First-principles data

crystal & space group & theory & result \\
\hline
hexagonal C2HfSi & P63mc, no. 186 & PBE+SOC & unit cell volume (8 atoms) 106.3 Å³ \\
GaAlO3 & Cm & PBEsol & unit cell volume (20 atoms) 200.2 Å³ \\
orthorhombic Br2Cs2I2Pt & Pmm2, no. 25 & r²SCAN & unit cell volume 328.3 Å³; number of atoms in the cell 7; volume per atom 46.89 Å³ \\
orthorhombic Pb4Se3Te & Cmmm, no. 65 & revM06 & unit cell volume 499.8 Å³; number of atoms in the cell 16; volume per atom 31.24 Å³ \\